First-principles data

Calculations on CdHgS2 (P-4m2) (temperature: 300, grain: 50) with Boltzmann equation in PET-OMAD, on a structure that the potential relaxed and DFT didn't yield a mean phonon thermal conductivity κph at 300 K and 50 nm grain size from the Boltzmann transport equation with a machine-learned interatomic potential of 1.20 W/m-K.